Computed values

## MgSO4·4H2O in P21/c
r2SCAN+rVV10 results
quadrupole coupling size (S): 1.54 MHz
highest NQR line (S): 0.865 MHz